According to r²SCAN+rVV10, MgF2(100) (P4_2/mnm)/Cu(110) (Fm-3m) (remark: an idealized interface; this method failed its lab check) has an inverse interface capacitance with frozen ions of 1.6 m²/F and an added equivalent oxide thickness with frozen ions of 0.6 Å.
According to r²SCAN+rVV10, P42/nmc HfO2(001), distorted by relaxation, on Pnma NiSi(001) (remark: an idealized interface; this method failed its lab check) has an inverse interface capacitance with frozen ions of 1.2 m²/F and an added equivalent oxide thickness with frozen ions of 0.4 Å.